NiGe14Si17 in Pm by HSE06 → theoretical band gap 0.00 eV
RbPrCdTe3 in Cmcm by DD-r2SCANH (remark: 4f levels left out) → theoretical band gap 2.54 eV
rock-salt MgSe in Fm-3m by evGW0@r2SCAN → theoretical band gap 3.33 eV; vs experiment: MgSe (zinc blende, F-43m): band gap 4.05 eV (300 K)
triclinic K2U3O8(SeO3)2 in P-1 by r²SCAN → theoretical band gap 2.21 eV